{"formula": "Ti4C2PS", "sg": "P-6m2", "xc": "DFT (r2SCAN)", "field gradient Vzz (C) [×10²¹ V/m²]": 0.32, "field gradient's asymmetry (C)": 0.00, "field gradient Vzz (P) [×10²¹ V/m²]": -2.77, "field gradient's asymmetry (P)": 0.00, "field gradient Vzz (S) [×10²¹ V/m²]": 2.19, "field gradient's asymmetry (S)": 0.00}
{"formula": "intermetallic Ti3CrRh2", "sg": "P4/mmm", "xc": "DFT (r2SCAN)", "field gradient Vzz (Cr) [×10²¹ V/m²]": 4.22, "field gradient's asymmetry (Cr)": 0.00, "quadrupole coupling size (Cr) [MHz]": 15.3, "highest NQR line (Cr) [MHz]": 7.65, "field gradient Vzz (Rh) [×10²¹ V/m²]": -4.36, "field gradient's asymmetry (Rh)": 0.00}